First-principles data

## M-type LuTaO4 (C2/c), at 300 K
r²SCAN results
wavenumber below which vibrational modes carry 50% of the heat current: 65 1/cm
wavenumber below which vibrational modes carry 90% of the heat current: 304 1/cm

## LaNiIO6 (P312), at 300 K
r²SCAN results
wavenumber below which vibrational modes carry 50% of the heat current: 67 1/cm
wavenumber below which vibrational modes carry 90% of the heat current: 167 1/cm